Compound	Space group	Theory	Result
PtZrSi	Pnma, orthorhombic	DFT-r2SCAN	unit-cell volume 196.2 Å³; number of formula units Z 4
SnAlV6	P3, trigonal	DFT-r2SCAN	unit cell volume (24 atoms) 345.7 Å³; volume per atom 14.41 Å³
Hg2MgSSe2	P3m1, trigonal	PET-OMat-S (machine-learned potential)	volume of the unit cell 134.8 Å³; number of atoms in the cell 6
Al3Mg4	P63/m, hexagonal	DFT-r2SCAN	unit cell volume 271.9 Å³; number of atoms in the cell 14; volume per atom 19.42 Å³
Ga2SeS	Pm, monoclinic	rVV10	unit cell volume 192.1 Å³; number of formula units Z 2; volume per atom 24.01 Å³
Cs6TaP4	P63mc	r2SCAN+rVV10	cell volume V 874.9 Å³; number of formula units Z 2
PbB2HfSe6	R-3, rhombohedral	DFT (LDA)	volume of the unit cell (hexagonal axes, 30 atoms) 715.7 Å³
GeGaSbS4	I-4m2	RPBE	unit-cell volume 323.8 Å³; number of formula units Z 2; volume per atom 23.13 Å³
In5PAs4	I-4m2	GFN1-xTB (tight binding)	cell volume V 555.4 Å³; number of formula units Z 2
Pd8YCaB2	P6/mmm, hexagonal	DFT-r2SCAN	unit-cell volume (Z = 1) 190.6 Å³; volume per atom 15.88 Å³
WF5	C2/c	rVV10	volume of the conventional unit cell 334.7 Å³; number of formula units Z 4
α-GeSe	Pnma	vdW-DF-cx	conventional cell volume (8 atoms) 183.8 Å³